Computed values

At the r2SCAN, of the electrons alone level, NbO3CN (space group P21/m, No. 11) shows a birefringence of 0.316 and a refractive index of 1.937.

At the r2SCAN, of the electrons alone level, SrRa2Cl6 (space group P-6, No. 174) shows a birefringence of 0.011 and a refractive index of 1.751.

According to r2SCAN, of the electrons alone, at long wavelengths, SnLu2Te4 (space group Fd-3m, No. 227) has a birefringence of 0.000 and a refractive index of 3.409.

According to r2SCAN, of the electrons alone, at long wavelengths, PdK2Cl4 (space group P4/mmm, No. 123) has a birefringence of 0.152.

At the r2SCAN, of the electrons alone level, VTaHgO6 (space group Cm, No. 8) shows a birefringence of 0.061 and a refractive index of 2.289.

At the r2SCAN, of the electrons alone level, YSeCl (space group Pmmn, No. 59) shows a birefringence of 0.445 and a refractive index of 2.117.

At the r2SCAN, of the electrons alone level, HgSCN (space group C2/m, No. 12) shows a birefringence of 0.881 and a refractive index of 2.172.

At the r2SCAN, of the electrons alone, at long wavelengths level, ZrNBr (space group I-4m2, No. 119) shows a birefringence of 0.411 and a refractive index of 2.288.

According to r2SCAN, of the electrons alone, at long wavelengths, CdSbS3 (space group P-1, No. 2) has a birefringence of 0.324 and a refractive index of 3.120.

At the HSE06, of the electrons alone, at long wavelengths level, BeCO3 (space group R-3c, No. 167) shows a birefringence of 0.201 and a refractive index of 1.778.

At the r2SCAN, of the electrons alone, at long wavelengths level, AuLiSe (space group Cmme, No. 67) shows a birefringence of 0.520 and a refractive index of 2.512.

At the r2SCAN, of the electrons alone, at long wavelengths level, InBiTe3 (space group R3m, No. 160) shows a birefringence of 0.377 and a refractive index of 4.405.